DFT results

| formula | symmetry | method | result |
|---|---|---|---|
| Er4Ni13C4 | Cmmm | r2SCAN | n(Er 5d) per atom summed over filled states 2.2; occupied Er 5d band centre relative to E_F -2.95 eV; n(Ni 3d) per atom summed over filled states 8.8; occupied Ni 3d band centre relative to E_F -2.19 eV; n(C 2p) per atom summed over filled states 3.5; occupied C 2p band centre relative to E_F -5.68 eV |
| TlPbO(AsO4) | C2/c | r2SCAN | n(O 2p) per atom summed over filled states 4.9; occupied O 2p band center relative to the valence band maximum -2.21 eV |
| trigonal AuPtAgF6 | #163 | r2SCAN | n(Ag 4d) per atom summed over filled states 9.9; occupied Ag 4d band center relative to the valence band maximum -1.21 eV; n(Pt 5d) per atom summed over filled states 7.4; occupied Pt 5d band center relative to the valence band maximum -4.13 eV; n(Au 5d) per atom summed over filled states 9.8; occupied Au 5d band center relative to the valence band maximum -0.96 eV |
| Ba2PdAu3 | Pmm2 | r2SCAN | n(Ba 5p) per atom summed over filled states 6.0; occupied Ba 5p band centre relative to E_F -13.73 eV; n(Pd 4d) per atom summed over filled states 9.6; occupied Pd 4d band centre relative to E_F -2.15 eV; n(Au 5d) per atom summed over filled states 9.8; occupied Au 5d band centre relative to E_F -4.31 eV |
| K2Al2Sb3 | P21/c | r2SCAN+rVV10 | n(K 3p) per atom summed over filled states 6.0; occupied K 3p band center relative to the valence band maximum -14.55 eV; n(Al 3p) per atom summed over filled states 1.9; n(Sb 5s) per atom summed over filled states 1.6; occupied Sb 5s band center relative to the valence band maximum -8.60 eV; n(Sb 5p) per atom summed over filled states 3.9 |
| orthorhombic Al9Rh3Y2 | #63 | r2SCAN | n(Y 4d) per atom summed over filled states 2.4; occupied Y 4d band centre relative to E_F -2.24 eV; n(Rh 4d) per atom summed over filled states 8.5; occupied Rh 4d band centre relative to E_F -2.99 eV; n(Al 3p) per atom summed over filled states 2.1; occupied Al 3p band centre relative to E_F -3.37 eV |
| V8W | I4/mmm | r2SCAN | n(V 3d) per atom summed over filled states 4.0; occupied V 3d band centre relative to E_F -1.45 eV; n(W 5d) per atom summed over filled states 5.1; occupied W 5d band centre relative to E_F -2.24 eV |
| orthorhombic Cu3Ti2Hf3 | #71 | r2SCAN | n(Hf 5d) per atom summed over filled states 3.2; occupied Hf 5d band centre relative to E_F -2.07 eV; n(Ti 3d) per atom summed over filled states 2.9; occupied Ti 3d band centre relative to E_F -1.34 eV; n(Cu 3d) per atom summed over filled states 9.6; occupied Cu 3d band centre relative to E_F -3.57 eV |
| cubic Pd10Mg5Si16 | #216 | r2SCAN | n(Pd 4d) per atom summed over filled states 9.3; occupied Pd 4d band centre relative to E_F -4.74 eV; n(Si 3p) per atom summed over filled states 2.9; occupied Si 3p band centre relative to E_F -4.79 eV |
| monoclinic C6H6LiNO4 | #14 | r2SCAN+rVV10 | n(C 2p) per atom summed over filled states 2.7; occupied C 2p band center relative to the valence band maximum -5.23 eV; n(O 2p) per atom summed over filled states 4.8; occupied O 2p band center relative to the valence band maximum -3.06 eV; n(N 2p) per atom summed over filled states 2.6; occupied N 2p band center relative to the valence band maximum -7.12 eV |
| K3IO5 | P4/nmm | r2SCAN | n(K 3p) per atom summed over filled states 6.0; occupied K 3p band center relative to the valence band maximum -12.19 eV; n(I 5p) per atom summed over filled states 1.5; occupied I 5p band center relative to the valence band maximum -5.79 eV; n(O 2p) per atom summed over filled states 5.0; occupied O 2p band center relative to the valence band maximum -2.28 eV |
| TiMnGa2 | P4/mmm | r2SCAN | n(Ga 4p) per atom summed over filled states 2.5; occupied Ga 4p band centre relative to E_F -3.57 eV |
| triclinic AuS2O6F2 | #2 | r2SCAN+rVV10 | n(F 2p) per atom summed over filled states 5.4; occupied F 2p band center relative to the valence band maximum -6.02 eV |
| trigonal CaGeWO6 | #163 | r2SCAN | n(O 2p) per atom summed over filled states 5.0; occupied O 2p band center relative to the valence band maximum -2.00 eV |
| CoV3(PO4)6 | P1 | r2SCAN+U | n(O 2p) per atom summed over filled states 4.9; occupied O 2p band center relative to the valence band maximum -3.08 eV |
| Co6Al19 | C2/m | r2SCAN | n(Co 3d) per atom summed over filled states 8.1; occupied Co 3d band centre relative to E_F -2.22 eV; n(Al 3p) per atom summed over filled states 2.2; occupied Al 3p band centre relative to E_F -4.43 eV |
| orthorhombic GaZnNi | #47 | r2SCAN | n(Ga 4p) per atom summed over filled states 2.6; occupied Ga 4p band centre relative to E_F -4.05 eV |
| orthorhombic Ba2Ru3O10H | #19 | r2SCAN | n(Ba 5p) per atom summed over filled states 5.9; occupied Ba 5p band center relative to the valence band maximum -11.22 eV; n(Ru 4d) per atom summed over filled states 5.6; occupied Ru 4d band center relative to the valence band maximum -4.30 eV; n(O 2p) per atom summed over filled states 4.9; occupied O 2p band center relative to the valence band maximum -3.38 eV |
| Tl2NiCl2F2 | C2/m | r2SCAN+U+rVV10 | n(Tl 6s) per atom summed over filled states 1.8; occupied Tl 6s band center relative to the valence band maximum -2.59 eV; n(Tl 6p) per atom summed over filled states 0.6; occupied Tl 6p band center relative to the valence band maximum -2.90 eV; n(Ni 3d) per atom summed over filled states 8.2; occupied Ni 3d band center relative to the valence band maximum -2.93 eV |
| rhombohedral Zr2Ba3S6 | #167 | r2SCAN+rVV10 | n(Ba 5p) per atom summed over filled states 6.0; occupied Ba 5p band centre relative to E_F -14.25 eV; n(Zr 4d) per atom summed over filled states 2.9; n(S 3p) per atom summed over filled states 5.0; occupied S 3p band centre relative to E_F -4.25 eV |
| tetragonal NpAsP | #129 | r2SCAN | n(Np 6d) per atom summed over filled states 2.6; n(Np 5f) per atom summed over filled states 4.0; occupied Np 5f band centre relative to E_F -1.01 eV; n(As 4s) per atom summed over filled states 1.6; occupied As 4s band centre relative to E_F -10.61 eV; n(As 4p) per atom summed over filled states 3.2 |
| CsGa2H3P2O10 | P21/c | r2SCAN | n(Cs 5p) per atom summed over filled states 6.0; occupied Cs 5p band center relative to the valence band maximum -5.45 eV; n(Ga 4s) per atom summed over filled states 0.5; occupied Ga 4s band center relative to the valence band maximum -6.51 eV; n(Ga 4p) per atom summed over filled states 0.8; occupied Ga 4p band center relative to the valence band maximum -4.57 eV |
| orthorhombic AuPr2P3 | #62 | r2SCAN | n(Pr 5d) per atom summed over filled states 2.1; occupied Pr 5d band centre relative to E_F -3.37 eV; n(Au 5d) per atom summed over filled states 9.5; occupied Au 5d band centre relative to E_F -5.34 eV; n(P 3p) per atom summed over filled states 3.8; occupied P 3p band centre relative to E_F -3.42 eV |
| monoclinic ordered Ta0.5Nb0.5CoSn | #6 | r2SCAN | n(Sn 5s) per atom summed over filled states 1.3; occupied Sn 5s band center relative to the valence band maximum -7.72 eV; n(Sn 5p) per atom summed over filled states 3.0; occupied Sn 5p band center relative to the valence band maximum -2.67 eV |